r2SCAN+rVV10 run on LiTlHgTe2 [C2/m, #12] finished: electrons per atom (filled shells, Tl 6s) = 1.9, band centre from the valence band top (filled shells, Tl 6s) = -4.86 eV, electrons per atom (filled shells, Tl 6p) = 1.1, electrons per atom (filled shells, Hg 5d) = 9.9, band centre from the valence band top (filled shells, Hg 5d) = -6.80 eV, electrons per atom (filled shells, Te 5s) = 1.8
PBEsol+D4 run on Cs2KOI [P4/mmm] finished: hole mass (harmonic mean over directions) = 0.851 m_e, shear modulus (Hill average) = 11.04 GPa, Young's modulus (Hill average) = 27.81 GPa, highest zone-centre vibration of the computed cell = 198.5 cm⁻¹, Poisson's ratio (Hill average) = 0.259, longitudinal speed of sound in a polycrystal = 2.831 km/s
r2SCAN meta-GGA run on Pt-for-Co substitution at the CoSi2/Si0.5Ge0.5 interface, CoSi2(001) ∥ Si0.5Ge0.5(001), 1.62×10¹⁴ per cm² (remark: an idealized interface; this method failed its lab check) finished: electron barrier = 0.28 eV, hole barrier = 0.32 eV
r2SCAN meta-GGA run on Sr8Mg2In [Imm2, #44] finished: density = 2.94 g/cm³